Simulation summary

Formula  Symmetry  Theory  Result
TlAuBr3  Cmc21  r2SCAN+rVV10  Tl 6s electron count per atom (filled states) 2.0; DOS-weighted average of E − E_F over occupied Tl 6s states -4.35 eV; Tl 6p electron count per atom (filled states) 0.8; Au 5d electron count per atom (filled states) 9.4; DOS-weighted average of E − E_F over occupied Au 5d states -3.87 eV; Br 4p electron count per atom (filled states) 5.3
Zr2Ti2C3  C2/m  r2SCAN  Zr 4d electron count per atom (filled states) 2.8; Ti 3d electron count per atom (filled states) 2.7; DOS-weighted average of E − E_F over occupied Ti 3d states -2.32 eV; C 2p electron count per atom (filled states) 3.4; DOS-weighted average of E − E_F over occupied C 2p states -3.01 eV
monoclinic TiHf2Sc3N6  #12  r2SCAN  Sc 3d electron count per atom (filled states) 1.5; DOS-weighted average of E − E_F over occupied Sc 3d states -4.15 eV; Hf 5d electron count per atom (filled states) 2.2; DOS-weighted average of E − E_F over occupied Hf 5d states -4.92 eV; Ti 3d electron count per atom (filled states) 2.4; DOS-weighted average of E − E_F over occupied Ti 3d states -3.46 eV
orthorhombic CuCsS4  #19  r2SCAN+rVV10  Cs 5p electron count per atom (filled states) 6.0; centre of gravity of the occupied Cs 5p states with respect to the top of the valence band -8.27 eV; Cu 3d electron count per atom (filled states) 9.7; centre of gravity of the occupied Cu 3d states with respect to the top of the valence band -1.86 eV; S 3p electron count per atom (filled states) 4.4; centre of gravity of the occupied S 3p states with respect to the top of the valence band -3.74 eV
tetragonal GaZn4Sc5  #123  r2SCAN  Ga 4p electron count per atom (filled states) 2.6; DOS-weighted average of E − E_F over occupied Ga 4p states -2.44 eV
monoclinic ReBaN3  #15  r2SCAN  Ba 5p electron count per atom (filled states) 6.0; centre of gravity of the occupied Ba 5p states with respect to the top of the valence band -11.38 eV; Re 5d electron count per atom (filled states) 4.4; centre of gravity of the occupied Re 5d states with respect to the top of the valence band -4.14 eV; N 2p electron count per atom (filled states) 4.2; centre of gravity of the occupied N 2p states with respect to the top of the valence band -2.35 eV
hexagonal InIrZr  #189  r2SCAN  Zr 4d electron count per atom (filled states) 3.0; DOS-weighted average of E − E_F over occupied Zr 4d states -2.42 eV; Ir 5d electron count per atom (filled states) 8.0; DOS-weighted average of E − E_F over occupied Ir 5d states -2.79 eV; In 5s electron count per atom (filled states) 1.1; DOS-weighted average of E − E_F over occupied In 5s states -6.44 eV
Na3Tl3IrO8  R-3m  r2SCAN  Tl 6s electron count per atom (filled states) 0.9; DOS-weighted average of E − E_F over occupied Tl 6s states -5.83 eV; Tl 6p electron count per atom (filled states) 0.7; DOS-weighted average of E − E_F over occupied Tl 6p states -4.12 eV; Ir 5d electron count per atom (filled states) 6.5; DOS-weighted average of E − E_F over occupied Ir 5d states -3.68 eV
orthorhombic fluorine (F)  #64  r2SCAN+rVV10  F 2p electron count per atom (filled states) 4.9; centre of gravity of the occupied F 2p states with respect to the top of the valence band -2.77 eV
Sr6IrAu  C2/m  r2SCAN+rVV10  Ir 5d electron count per atom (filled states) 9.0; DOS-weighted average of E − E_F over occupied Ir 5d states -1.85 eV; Au 5d electron count per atom (filled states) 9.9; DOS-weighted average of E − E_F over occupied Au 5d states -4.90 eV
cubic Pu3CaK4O12  #229  r2SCAN+U  O 2p electron count per atom (filled states) 4.6; centre of gravity of the occupied O 2p states with respect to the top of the valence band -2.78 eV
tetragonal AuPtTi2  #123  r2SCAN  Ti 3d electron count per atom (filled states) 2.9; DOS-weighted average of E − E_F over occupied Ti 3d states -1.93 eV; Pt 5d electron count per atom (filled states) 8.9; DOS-weighted average of E − E_F over occupied Pt 5d states -4.21 eV; Au 5d electron count per atom (filled states) 9.6; DOS-weighted average of E − E_F over occupied Au 5d states -5.36 eV
monoclinic C4H7BrINS2  #9  r2SCAN+rVV10  S 3p electron count per atom (filled states) 4.0; centre of gravity of the occupied S 3p states with respect to the top of the valence band -2.80 eV; I 5p electron count per atom (filled states) 4.8; centre of gravity of the occupied I 5p states with respect to the top of the valence band -1.67 eV; Br 4p electron count per atom (filled states) 5.5; centre of gravity of the occupied Br 4p states with respect to the top of the valence band -1.09 eV
orthorhombic RhTi3  #63  r2SCAN  Ti 3d electron count per atom (filled states) 2.9; DOS-weighted average of E − E_F over occupied Ti 3d states -1.67 eV; Rh 4d electron count per atom (filled states) 8.3; DOS-weighted average of E − E_F over occupied Rh 4d states -3.39 eV
monoclinic potassium hydrogen disulfate (KHS2O7)  #14  r2SCAN  O 2p electron count per atom (filled states) 4.8; centre of gravity of the occupied O 2p states with respect to the top of the valence band -2.87 eV
orthorhombic Pd2RbCsO4  #38  r2SCAN  O 2p electron count per atom (filled states) 4.9; DOS-weighted average of E − E_F over occupied O 2p states -3.03 eV
monoclinic NbTiS4  #10  r2SCAN+rVV10  Ti 3d electron count per atom (filled states) 2.7; DOS-weighted average of E − E_F over occupied Ti 3d states -3.49 eV; Nb 4d electron count per atom (filled states) 3.9; S 3p electron count per atom (filled states) 4.5; DOS-weighted average of E − E_F over occupied S 3p states -3.50 eV
orthorhombic PdTl2Br3F  #38  r2SCAN+rVV10  Tl 6s electron count per atom (filled states) 1.9; centre of gravity of the occupied Tl 6s states with respect to the top of the valence band -3.83 eV; Tl 6p electron count per atom (filled states) 0.6; centre of gravity of the occupied Tl 6p states with respect to the top of the valence band -3.09 eV; Pd 4d electron count per atom (filled states) 8.8; centre of gravity of the occupied Pd 4d states with respect to the top of the valence band -2.04 eV
Sr2Ir4Ga3Sn  P-4m2  r2SCAN  Sn 5s electron count per atom (filled states) 1.4; DOS-weighted average of E − E_F over occupied Sn 5s states -8.09 eV; Sn 5p electron count per atom (filled states) 2.6; DOS-weighted average of E − E_F over occupied Sn 5p states -3.91 eV
Ba2MgTe3O12  R-3m  r2SCAN  Ba 5p electron count per atom (filled states) 6.0; centre of gravity of the occupied Ba 5p states with respect to the top of the valence band -11.58 eV; Te 5s electron count per atom (filled states) 0.7; centre of gravity of the occupied Te 5s states with respect to the top of the valence band -9.60 eV; Te 5p electron count per atom (filled states) 1.3; centre of gravity of the occupied Te 5p states with respect to the top of the valence band -5.66 eV
PbMgCr2O8  P-3m1  r2SCAN  Pb 6s electron count per atom (filled states) 1.9; centre of gravity of the occupied Pb 6s states with respect to the top of the valence band -5.18 eV; Pb 6p electron count per atom (filled states) 0.7; centre of gravity of the occupied Pb 6p states with respect to the top of the valence band -3.33 eV; Cr 3d electron count per atom (filled states) 3.9; centre of gravity of the occupied Cr 3d states with respect to the top of the valence band -3.76 eV
tetragonal AlAgLa2  #123  r2SCAN  La 5d electron count per atom (filled states) 2.3; DOS-weighted average of E − E_F over occupied La 5d states -1.69 eV; La 4f electron count per atom (filled states) 0.1; DOS-weighted average of E − E_F over occupied La 4f states -1.20 eV; Ag 4d electron count per atom (filled states) 9.7; DOS-weighted average of E − E_F over occupied Ag 4d states -4.97 eV
rhombohedral thallous iodate (TlIO3)  #160  r2SCAN  Tl 6s electron count per atom (filled states) 1.9; centre of gravity of the occupied Tl 6s states with respect to the top of the valence band -2.69 eV; Tl 6p electron count per atom (filled states) 0.5; centre of gravity of the occupied Tl 6p states with respect to the top of the valence band -2.63 eV; I 5p electron count per atom (filled states) 2.2; centre of gravity of the occupied I 5p states with respect to the top of the valence band -5.05 eV
monoclinic AlKP2S7  #5  r2SCAN  K 3p electron count per atom (filled states) 6.0; centre of gravity of the occupied K 3p states with respect to the top of the valence band -13.03 eV; Al 3p electron count per atom (filled states) 1.7; P 3p electron count per atom (filled states) 2.8; S 3p electron count per atom (filled states) 4.6; centre of gravity of the occupied S 3p states with respect to the top of the valence band -2.27 eV
orthorhombic V12Ge3As  #47  r2SCAN  V 3d electron count per atom (filled states) 4.0; DOS-weighted average of E − E_F over occupied V 3d states -1.46 eV; Ge 4s electron count per atom (filled states) 1.3; DOS-weighted average of E − E_F over occupied Ge 4s states -9.60 eV; Ge 4p electron count per atom (filled states) 3.3; DOS-weighted average of E − E_F over occupied Ge 4p states -3.56 eV
NaReO4  I41/a  r2SCAN  Re 5d electron count per atom (filled states) 3.8; centre of gravity of the occupied Re 5d states with respect to the top of the valence band -4.22 eV; O 2p electron count per atom (filled states) 4.7; centre of gravity of the occupied O 2p states with respect to the top of the valence band -2.00 eV
tetragonal TlK4Br5  #87  r2SCAN+rVV10  K 3p electron count per atom (filled states) 6.0; centre of gravity of the occupied K 3p states with respect to the top of the valence band -12.45 eV; Tl 6s electron count per atom (filled states) 1.9; centre of gravity of the occupied Tl 6s states with respect to the top of the valence band -3.51 eV; Tl 6p electron count per atom (filled states) 0.9; Br 4p electron count per atom (filled states) 5.7
tetragonal NbTi3  #139  r2SCAN  Ti 3d electron count per atom (filled states) 2.9; DOS-weighted average of E − E_F over occupied Ti 3d states -1.28 eV; Nb 4d electron count per atom (filled states) 4.6; DOS-weighted average of E − E_F over occupied Nb 4d states -1.55 eV
orthorhombic ZnK2Si4O10  #19  r2SCAN  O 2p electron count per atom (filled states) 5.2; centre of gravity of the occupied O 2p states with respect to the top of the valence band -2.76 eV
BaYPdS3  Cmcm  r2SCAN  Ba 5p electron count per atom (filled states) 6.0; DOS-weighted average of E − E_F over occupied Ba 5p states -12.75 eV; Y 4d electron count per atom (filled states) 1.9; Pd 4d electron count per atom (filled states) 9.1; DOS-weighted average of E − E_F over occupied Pd 4d states -2.53 eV; S 3p electron count per atom (filled states) 4.9
monoclinic C2H8Cl2CoN4S2  #9  r2SCAN+rVV10  H 1s electron count per atom (filled states) 0.5; centre of gravity of the occupied H 1s states with respect to the top of the valence band -8.77 eV; S 3p electron count per atom (filled states) 4.4; centre of gravity of the occupied S 3p states with respect to the top of the valence band -2.56 eV; Cl 3p electron count per atom (filled states) 5.6; centre of gravity of the occupied Cl 3p states with respect to the top of the valence band -2.96 eV
hexagonal Ni6LaGe4  #187  r2SCAN  La 5d electron count per atom (filled states) 2.5; DOS-weighted average of E − E_F over occupied La 5d states -3.23 eV; La 4f electron count per atom (filled states) 0.2; DOS-weighted average of E − E_F over occupied La 4f states -2.19 eV; Ni 3d electron count per atom (filled states) 8.9; DOS-weighted average of E − E_F over occupied Ni 3d states -2.12 eV